Computed values

crystal  symmetry  system  method  remark  result
InGaTe2  -  Pb substituting for Ga in a sheet, 1 in 9  PBEsol+D3  doubtful: it includes the strain energy of another functional's geometry  substitution energy 1.02 eV
Cs2Sn2S5  R3  -  r²SCAN+rVV10  -  mass per unit volume 3.43 g/cc; cohesive energy 3.55 eV atom⁻¹
rhombohedral YCr(BO₃)₂  R3̄  -  PBE  -  maximum magnetic moment on an individual atom 2.43 μB; magnetization 0.00 T; ferromagnetic stabilization energy relative to the lowest competing magnetic order -1 meV per magnetic atom
cubic Cs₂SeI₆  Fm3̄m  -  r²SCAN+rVV10 with independent particles and r²SCAN+rVV10's gap  -  independent-particle electronic dielectric constant 8.36; variation of the optical absorption onset with polarisation 0.00 eV